Simulation summary

Sr2PdPtPb6 (space group Amm2); PET-OMAD-S (machine-learned potential); volume of the unit cell 574.3 Å³; number of formula units Z 2
MnCN2 (space group P63/mmc); HSE06; cell volume V 92.96 Å³; number of atoms in the cell 8
CaNi4S8 (space group R-3m); HSE03; unit cell volume (hexagonal axes) 770.0 Å³; number of atoms in the cell 39
anatase TiO2 (space group I41/amd); rSCAN; unit cell volume 137.3 Å³; number of formula units Z 4
Cs3Cu2I (space group P4/mmm); PBEsol; cell volume V 241.5 Å³; number of atoms in the cell 6; volume per atom 40.25 Å³
CdHg4Se2Te3 (space group I-4m2); HSE06; unit cell volume 658.3 Å³; number of formula units Z 2
Fe2NCl (space group P3m1); PBEsol; unit-cell volume (4 atoms) 51.09 Å³
In2SbBi (space group P-4m2); r²SCAN; unit cell volume (Z = 1) 147.5 Å³; volume per atom 36.87 Å³
HfPtPd2 (space group P4/mmm); r²SCAN; unit cell volume 63.37 Å³; number of atoms in the cell 4
L12 Pt3Sn; PBEsol; cell volume (Z = 1) 64.28 Å³
Ti2S4Br3Cl (space group P1); SevenNet-l3i5+D3(BJ) (machine-learned potential); unit cell volume 228.0 Å³; number of atoms in the cell 10; volume per atom 22.80 Å³
HfAg2 (space group P6/mmm); LDA; unit-cell volume (3 atoms) 51.65 Å³; volume per atom 17.22 Å³
Ag4Cd2SiGeS4Se4 (space group Amm2); PET-OMat-S (machine-learned potential); conventional cell volume 799.8 Å³; number of formula units Z 2; volume per atom 24.99 Å³
V2ZnSn2 (space group P4/nmm); r²SCAN; volume of the conventional unit cell (10 atoms) 188.2 Å³
AlO(OH) (space group Pmn21); r²SCAN; unit cell volume (Z = 2) 56.40 Å³
Ti2TeSe5 (space group Pm); rVV10; cell volume V 189.6 Å³; number of atoms in the cell 8; volume per atom 23.69 Å³
Si2Se2SO (space group C2); AM05; volume of the conventional unit cell (12 atoms) 272.3 Å³; volume per atom 22.69 Å³
ThPtIn (space group Pnma); r²SCAN; cell volume 282.4 Å³; number of formula units Z 4; volume per atom 23.53 Å³
InAl3O6 (space group R3); r²SCAN; conventional cell volume (hexagonal axes, 30 atoms) 282.7 Å³
LiIrF4 (space group P21212); r²SCAN+U; unit-cell volume (Z = 2) 135.0 Å³
TaW6 (space group I4/mmm); PET-OMAD-S (machine-learned potential); cell volume V (14 atoms) 223.3 Å³
Ca2La2Ir3RuSn4 (space group Fmm2); PBEsol; volume of the unit cell 1127 Å³; number of atoms in the cell 48; volume per atom 23.47 Å³
Mg3Pd2Au2H2 (space group I4/mmm); r²SCAN; unit cell volume 242.1 Å³; number of formula units Z 2
LiAcPH (space group P4/nmm); r²SCAN; unit cell volume (Z = 2) 148.2 Å³
Pd2Ni2PtSi3 (space group Pm); PBE; conventional cell volume (Z = 1) 111.8 Å³
RbKI2 (space group R-3m); r²SCAN+rVV10; unit cell volume (hexagonal axes) 549.1 Å³; number of formula units Z 3; volume per atom 45.76 Å³
Heusler ScPd2In (space group Fm-3m); HISS; unit cell volume (16 atoms) 279.1 Å³
Y4Ir7Pb6 (space group Im-3m); r²SCAN; cell volume (34 atoms) 698.7 Å³; volume per atom 20.55 Å³
4H diamond (C) (space group P63/mmc); PET-OMAD-S (machine-learned potential); unit cell volume (8 atoms) 45.02 Å³
MoRh2Ni (space group Amm2); PBEsol; cell volume (16 atoms) 209.8 Å³
Fe2Ga (space group I4/mcm); r²SCAN; unit cell volume 156.5 Å³; number of formula units Z 4
Y2O2(O2) (space group P3121); r²SCAN; unit cell volume (18 atoms) 230.9 Å³; volume per atom 12.83 Å³